We ran r2SCAN with HSE06 band edges on Si vacancy in Zn2GeSiN4 (I-4) (remark: further charges may be stable) and found that its transition level above valence band (+4/+3) is 0.57 eV, its transition level below conduction band (+4/+3) is 3.44 eV, its transition level above valence band (+3/+2) is 0.60 eV, its transition level below conduction band (+3/+2) is 3.40 eV, its transition level above valence band (+2/+1) is 1.44 eV and its transition level below conduction band (+2/+1) is 2.57 eV. We ran r2SCAN with HSE06 band edges on interstitial N in zinc-blende GaN (F-43m) and found that its transition level above valence band (+2/+1) is 0.34 eV, its transition level below conduction band (+2/+1) is 2.66 eV, its transition level above valence band (+1/0) is 2.36 eV, its transition level below conduction band (+1/0) is 0.65 eV, its transition level above valence band (0/-1) is 2.57 eV and its transition level below conduction band (0/-1) is 0.43 eV. When Li on the Sr site (Li_Sr) in orthorhombic ordered Ba0.25Sr0.75O (Cmmm) (4f site at (0.25, 0.25, 0.5)) is calculated with r2SCAN with HSE06 band edges, the transition level above valence band (0/-1) is 0.71 eV and the transition level below conduction band (0/-1) is 3.46 eV. When H at an interstitial site complexed with Ti on the Ga site (H_i–Ti_Ga) in β-gallium sesquioxide is calculated with DFT-r2SCAN, the transition level above valence band (+2/+1) is 2.60 eV. We ran DFT-HSE06 on a vacancy on the B sublattice (V_B) in monoclinic NaBS2O8 (P2/c) and found that its transition level above valence band (+1/0) is 1.23 eV, its transition level below conduction band (+1/0) is 7.01 eV, its transition level above valence band (0/-1) is 2.62 eV, its transition level below conduction band (0/-1) is 5.63 eV, its transition level above valence band (-1/-2) is 3.04 eV and its transition level below conduction band (-1/-2) is 5.20 eV. When Ni on the Cu site (Ni_Cu) in CuAu-ordered copper aluminium disulphide is calculated with DFT-HSE06, the transition level above valence band (+1/0) is 0.51 eV, the transition level below conduction band (+1/0) is 2.25 eV, the transition level above valence band (0/-1) is 2.66 eV and the transition level below conduction band (0/-1) is 0.09 eV. When Cr on the Al site (Cr_Al) in monoclinic Al4GeO8 (C2/m) (lattice site 4i, frac. coords [0.46, 0, 0.29]) is calculated with r2SCAN with HSE06 band edges, the transition level above valence band (+3/+2) is 0.07 eV, the transition level below conduction band (+3/+2) is 5.88 eV, the transition level above valence band (+2/+1) is 0.77 eV, the transition level below conduction band (+2/+1) is 5.18 eV, the transition level above valence band (+1/0) is 2.81 eV and the transition level below conduction band (+1/0) is 3.14 eV. When a B-on-S antisite defect (B_S) in monoclinic Tl3BS3 (P2_1/m) (4f site at (0.25, 0.59, 0.18)) is calculated with r2SCAN with HSE06 band edges, the transition level above valence band (+3/+1) is 0.33 eV and the transition level below conduction band (+3/+1) is 1.43 eV.